Calculated properties

orthorhombic Hf(CN2)2 (Pbcn), at 300 K
functional: r2SCAN
isochoric volumetric heat capacity: 1.65 MJ/(m³ K)

CuInO(PO4) (Pnma), at 600 K
functional: r2SCAN
isochoric volumetric heat capacity: 3.10 MJ/(m³ K)

tetragonal SiO2 (I-42d), at 300 K
functional: r2SCAN
isochoric volumetric heat capacity: 1.64 MJ/(m³ K)

(H3O)2KAlF6 (Pa-3), at 300 K
functional: r2SCAN
isochoric volumetric heat capacity: 2.34 MJ/(m³ K)

Ba2CdB6O12 (R-3), at 300 K
functional: r2SCAN
isochoric volumetric heat capacity: 2.06 MJ/(m³ K)

cubic Sr2AlNbO6 (Fm-3m), at 600 K
functional: r2SCAN
isochoric volumetric heat capacity: 3.26 MJ/(m³ K)

trigonal NiIrF6 (P-31c), at 300 K
functional: r2SCAN+U
isochoric volumetric heat capacity: 2.88 MJ/(m³ K)